Simulation summary

According to r2SCAN, HfHg (P4/mmm) has a density of 15.21 g/cc, an E_hull (compound itself excluded from the hull) of 42 meV per atom, a cohesive energy per atom of 3.50 eV/atom and a N(E_F) of 0.69 per eV per atom.

At the r²SCAN+rVV10 level, antiperovskite Yb3SnO (No. 221) shows a density of 10.26 g/cc, an E_hull (compound itself excluded from the hull) of -70 meV per atom, a cohesive energy per atom of 4.44 eV/atom and a N(E_F) of 0.44 per eV per atom.

At the r²SCAN+rVV10 level, trigonal I6 Sr1 Th1 (No. 163) shows a density of 4.77 g/cc, an E_hull (compound itself excluded from the hull) of 18 meV per atom and a cohesive energy per atom of 3.71 eV/atom.

At the PBE level, tetragonal As6 Rh2 Ru5 Zr4 (No. 119) shows a density of 9.20 g/cc, a cohesive energy per atom of 5.88 eV/atom and a N(E_F) of 0.37 per eV per atom.

At the PBE level, Be4Ti3O8 (C2/m) shows a density of 3.78 g/cc, an E_hull (compound itself excluded from the hull) of 91 meV per atom, a cohesive energy per atom of 6.38 eV/atom and a N(E_F) of 0.21 per eV per atom.

At the PBEsol level, tetragonal Al1 Co2 Ta1 (No. 123) shows a density of 10.84 g/cc, an average nearest-neighbour interatomic distance of 2.500 angstrom, a cell parameter a of 2.778 angstrom, a cell length c of 6.466 angstrom and an average distance from the Ta site to its 12 nearest neighbors of 2.685 angstrom.

At the r2SCAN level, cubic potassium trifluoroberyllate (KBeF3) (No. 221) shows a density of 3.50 g/cc, an E_hull (compound itself excluded from the hull) of 278 meV per atom and a cohesive energy per atom of 4.56 eV/atom.

At the r²SCAN+rVV10 level, trigonal Cl2 Eu2 Se1 (No. 164) shows a density of 5.41 g/cc, an E_hull (compound itself excluded from the hull) of 55 meV per atom and a cohesive energy per atom of 4.61 eV/atom.

At the PBE level, rhombohedral As2 Au1 Cd4 K1 (No. 166) shows a density of 6.36 g/cc, an E_hull (compound itself excluded from the hull) of -9 meV per atom, a cohesive energy per atom of 1.88 eV/atom and a N(E_F) of 0.12 per eV per atom.

At the r2SCAN level, orthorhombic Ga2 Hf3 (No. 65) shows a density of 11.60 g/cc, an E_hull (compound itself excluded from the hull) of 167 meV per atom, a cohesive energy per atom of 5.32 eV/atom and a N(E_F) of 0.87 per eV per atom.

According to PBE, tetragonal Sn3 Sr5 (No. 140) has a density of 4.30 g/cc, an E_hull (compound itself excluded from the hull) of 2 meV per atom, a cohesive energy per atom of 2.83 eV/atom and a N(E_F) of 0.47 per eV per atom.

At the PBEsol level, cubic Ga2 Li1 Sn1 (No. 225) shows a density of 5.504 g/cc, an average nearest-neighbour interatomic distance of 2.962 angstrom, a cell parameter a of 6.839 angstrom and an average distance from the Ga site to its 8 nearest neighbors of 2.962 angstrom.

At the r2SCAN level, tetragonal Ca2 Sr1 (No. 139) shows a density of 1.96 g/cc, an E_hull (compound itself excluded from the hull) of 16 meV per atom and a N(E_F) of 1.32 per eV per atom.

At the r2SCAN level, hexagonal Co1 Ni4 Y1 (No. 187) shows a density of 7.90 g/cc and a cohesive energy per atom of 4.78 eV/atom.

At the r2SCAN level, colquiriite-type LiCaCrF6 shows a density of 3.23 g/cc, an E_hull (compound itself excluded from the hull) of -18 meV per atom and a cohesive energy per atom of 4.91 eV/atom.

According to r2SCAN, cubic Ba1 K1 Sb1 (No. 216) has a density of 3.53 g/cc and a cohesive energy per atom of 2.79 eV/atom.